chalcopyrite MgSiAs2 (I-42d)
functional: PBEsol
mean relative phonon linewidth at 300 K (BTE, PBEsol): 0.7 %
PBEsol Boltzmann-transport lattice thermal conductivity κ$_{l}$ along the lowest-κ direction at 300 K: 10.76 W/mK
ratio of highest to lowest directional lattice thermal conductivity at 300 K from the Boltzmann transport equation with PBEsol: 1.08
lattice thermal conductivity along the most conductive direction at 300 K from the Boltzmann transport equation with PBEsol: 11.65 W/mK
MFP above which phonons contribute half of κ$_{L}$ at 300 K from the Boltzmann transport equation with PBEsol: 132.0 nm
average lattice thermal conductivity of the isotopically pure crystal at 300 K (BTE, PBEsol): 11.47 W/mK